Simulation summary

Formula	Space group	System	Theory	Remark	Result
trigonal BaCa2CuSi2O8	P-3m1, no. 164	-	DFT-r2SCAN	-	computed bandgap 0.00 eV
monoclinic Sc4ZrN2	C2/m, no. 12	-	DFT-r2SCAN	-	ρ 4.22 g/cm³; E_compound − E_competing phases 25 meV per atom; E_coh per atom 5.72 eV/atom; total density of states (TDOS) at E_F 0.50 per eV per atom
Ti5Si3 on GaSb(001)	-	-	DFT-r2SCAN	-	interface energy per unit area 1.02 J m-2
fluorite calcium fluoride	-	yttrium-for-calcium substitution	DFT-r2SCAN	the host may rearrange around Y_Ca(-1)	(+1/-1) thermodynamic transition level above the valence band edge 7.65 eV
tetragonal Y2Ni4Ge3Si	P-4m2, no. 115	-	DFT-r2SCAN	-	a-axis lattice constant 4.011 Å; unit-cell edge length c 9.610 Å
tetragonal SrCuF4	I4/mcm, no. 140	chromium-for-copper substitution, 1 of 4 replaced	DFT-r2SCAN	doubtful: the moment doesn't fit the electron count, so bands are partly filled on this k-mesh	total spin magnetic moment of the cell 6.879 μB; largest atomic spin magnetic moment 3.196 μB
Sr2CdSb2	Cmc21	+1% uniaxial strain along [001]	DFT-HSE06	-	frequency of the lowest Γ-point optical mode (negative values denote imaginary frequencies) 52.03 cm^-1
orthorhombic CaZn2AlGa	F222, no. 22	-	DFT-r2SCAN	-	D(E) averaged from about 0.4 eV below to about 0.4 eV above E_F 0.325 states/eV per atom; highest phonon frequency at q = 0 for the cell used in the calculation 270.3 cm^-1; mixing energy relative to CaZn2Al2 and CaZn2Ga2 in the I4/mmm structure -2.294 meV per atom